Simulation summary

Ag2In3 (P-3m1, No. 164) was studied in r²SCAN, where its energy above the ground-state hull equals 60 meV per atom, its E_coh equals 2.59 eV per atom, its Fermi-level density of states equals 0.33 per eV per atom, its band value of the electronic specific heat coefficient equals 3.95 mJ/(mol K²) and its D_calc equals 8.13 g cm⁻³.
Ag3AuCl8 (C2/m) was studied in r2SCAN+rVV10, where its energy above the ground-state hull equals 15 meV per atom, its E_coh equals 2.54 eV per atom, its Fermi-level density of states equals 0.38 per eV per atom, its band value of the electronic specific heat coefficient equals 10.7 mJ/(mol K²), its D_calc equals 4.59 g cm⁻³ and its ΔEf with SOC equals -0.564 eV per atom.
Sc5RuGa2 (Pbam, No. 55) was studied in r²SCAN, where its energy above the ground-state hull equals 37 meV per atom, its E_coh equals 4.57 eV per atom, its Fermi-level density of states equals 0.62 per eV per atom, its band value of the electronic specific heat coefficient equals 11.68 mJ/(mol K²) and its D_calc equals 4.90 g cm⁻³.
Within r2SCAN+rVV10, Rb2Hg2SnI4 (I4/mmm, No. 139) is found to have an energy above the ground-state hull of 40 meV per atom, an E_coh of 2.29 eV per atom, a Fermi-level density of states of 0.05 per eV per atom, a band value of the electronic specific heat coefficient of 1.08 mJ/(mol K²), a D_calc of 5.70 g cm⁻³ and a ΔEf with SOC of -0.892 eV per atom.
Within r²SCAN, Sr2RhPdAl6 (R-3m, No. 166) is found to have an energy above the ground-state hull of 60 meV per atom, an E_coh of 4.04 eV per atom, a Fermi-level density of states of 0.40 per eV per atom, a band value of the electronic specific heat coefficient of 9.5 mJ/(mol K²) and a D_calc of 4.21 g cm⁻³.
LiCo2Cl6 (C2/c) was studied in r2SCAN+U+rVV10, where its energy above the ground-state hull equals 122 meV per atom, its Fermi-level density of states equals 0.40 per eV per atom, its band value of the electronic specific heat coefficient equals 8.55 mJ/(mol K²) and its D_calc equals 2.75 g cm⁻³.
La2Pd4GaSn3 (P-4m2) was studied in r²SCAN, where its energy above the ground-state hull equals 3 meV per atom, its E_coh equals 4.55 eV per atom, its Fermi-level density of states equals 0.57 per eV per atom, its band value of the electronic specific heat coefficient equals 13.4 mJ/(mol K²), its D_calc equals 8.52 g cm⁻³ and its ΔEf with SOC equals -0.860 eV per atom.
Rb3MgF6 (I4/m) was studied in r²SCAN, where its energy above the ground-state hull equals 99 meV per atom, its E_coh equals 3.79 eV per atom, its Fermi-level density of states equals 1.21 per eV per atom, its band value of the electronic specific heat coefficient equals 28.5 mJ/(mol K²) and its D_calc equals 3.55 g cm⁻³.
Within r²SCAN, CaLa2SiN (P4/mmm, No. 123) is found to have an energy above the ground-state hull of 45 meV per atom, an E_coh of 4.83 eV per atom, a Fermi-level density of states of 0.43 per eV per atom, a band value of the electronic specific heat coefficient of 5.05 mJ/(mol K²) and a D_calc of 4.95 g cm⁻³.
Y4CI5 (C2/m) was studied in r2SCAN+rVV10, where its energy above the ground-state hull equals 0.0 meV per atom, its E_coh equals 4.56 eV per atom, its Fermi-level density of states equals 0.44 per eV per atom, its band value of the electronic specific heat coefficient equals 10.4 mJ/(mol K²), its D_calc equals 5.48 g cm⁻³ and its ΔEf with SOC equals -1.311 eV per atom.
Within r2SCAN+rVV10, Sn3SeS2 (Immm) is found to have an energy above the ground-state hull of 80 meV per atom, an E_coh of 3.64 eV per atom, a Fermi-level density of states of 0.015 per eV per atom, a band value of the electronic specific heat coefficient of 0.24 mJ/(mol K²), a D_calc of 5.52 g cm⁻³ and a ΔEf with SOC of -0.416 eV per atom.
Within r²SCAN, Sc3TaRh12 (P4/mmm, No. 123) is found to have an energy above the ground-state hull of 9 meV per atom, an E_coh of 5.98 eV per atom, a Fermi-level density of states of 0.86 per eV per atom, a band value of the electronic specific heat coefficient of 32.3 mJ/(mol K²), a D_calc of 10.94 g cm⁻³ and a ΔEf with SOC of -0.642 eV per atom.
Within r²SCAN, TiNi4Ir (C2/m) is found to have an energy above the ground-state hull of 83 meV per atom, an E_coh of 5.38 eV per atom, a Fermi-level density of states of 0.82 per eV per atom, a band value of the electronic specific heat coefficient of 11.58 mJ/(mol K²), a D_calc of 11.15 g cm⁻³ and a ΔEf with SOC of -0.313 eV per atom.
Within r²SCAN, La6Ir2PtN (P21/c) is found to have an energy above the ground-state hull of 66 meV per atom, an E_coh of 5.74 eV per atom, a Fermi-level density of states of 0.80 per eV per atom, a band value of the electronic specific heat coefficient of 18.9 mJ/(mol K²), a D_calc of 8.81 g cm⁻³ and a ΔEf with SOC of -0.887 eV per atom.
Within r²SCAN, Cs2SrIrO6 (Fm-3m, No. 225) is found to have an energy above the ground-state hull of 41 meV per atom, an E_coh of 4.26 eV per atom, a Fermi-level density of states of 0.46 per eV per atom, a band value of the electronic specific heat coefficient of 10.8 mJ/(mol K²), a D_calc of 6.33 g cm⁻³ and a ΔEf with SOC of -1.536 eV per atom.
Within r²SCAN, HfTiInN (P-3m1, No. 164) is found to have an energy above the ground-state hull of 15 meV per atom, an E_coh of 5.72 eV per atom, a Fermi-level density of states of 0.41 per eV per atom, a band value of the electronic specific heat coefficient of 3.92 mJ/(mol K²), a D_calc of 9.46 g cm⁻³ and a ΔEf with SOC of -1.161 eV per atom.
Within r²SCAN, CaY4S4 (C2/m, No. 12) is found to have an energy above the ground-state hull of 38 meV per atom, an E_coh of 5.40 eV per atom, a Fermi-level density of states of 0.53 per eV per atom, a band value of the electronic specific heat coefficient of 11.16 mJ/(mol K²) and a D_calc of 4.17 g cm⁻³.
Within r²SCAN, BaSrAl2Ge2 (P-3m1, No. 164) is found to have an energy above the ground-state hull of 3 meV per atom, an E_coh of 3.69 eV per atom, a Fermi-level density of states of 0.43 per eV per atom, a band value of the electronic specific heat coefficient of 6.06 mJ/(mol K²) and a D_calc of 4.35 g cm⁻³.
Within r²SCAN, NiIr (R-3m, No. 166) is found to have an energy above the ground-state hull of 90 meV per atom, an E_coh of 5.82 eV per atom, a Fermi-level density of states of 1.10 per eV per atom, a band value of the electronic specific heat coefficient of 5.20 mJ/(mol K²), a D_calc of 16.39 g cm⁻³ and a ΔEf with SOC of 0.062 eV per atom.
Within r²SCAN, BaNi5As2 (Immm, No. 71) is found to have an energy above the ground-state hull of 189 meV per atom, an E_coh of 4.17 eV per atom, a Fermi-level density of states of 0.72 per eV per atom, a band value of the electronic specific heat coefficient of 13.60 mJ/(mol K²) and a D_calc of 7.78 g cm⁻³.
Within r²SCAN, Ta4GeB2As (P-6m2) is found to have an energy above the ground-state hull of 41 meV per atom, an E_coh of 7.02 eV per atom, a Fermi-level density of states of 0.43 per eV per atom, a band value of the electronic specific heat coefficient of 8.16 mJ/(mol K²), a D_calc of 12.62 g cm⁻³ and a ΔEf with SOC of -0.652 eV per atom.
Ba2RhAu3In4 (P-4m2, No. 115) was studied in r²SCAN, where its energy above the ground-state hull equals 62 meV per atom, its E_coh equals 3.53 eV per atom, its Fermi-level density of states equals 0.54 per eV per atom, its band value of the electronic specific heat coefficient equals 12.7 mJ/(mol K²), its D_calc equals 9.24 g cm⁻³ and its ΔEf with SOC equals -0.605 eV per atom.
Within r²SCAN, Zr2FeGa3 (Cm) is found to have an energy above the ground-state hull of 78 meV per atom, an E_coh of 4.59 eV per atom, a Fermi-level density of states of 0.39 per eV per atom, a band value of the electronic specific heat coefficient of 5.52 mJ/(mol K²) and a D_calc of 7.26 g cm⁻³.
ScZrCo (Cm, No. 8) was studied in r²SCAN, where its energy above the ground-state hull equals 78 meV per atom, its E_coh equals 4.97 eV per atom, its Fermi-level density of states equals 0.74 per eV per atom, its band value of the electronic specific heat coefficient equals 5.22 mJ/(mol K²) and its D_calc equals 5.70 g cm⁻³.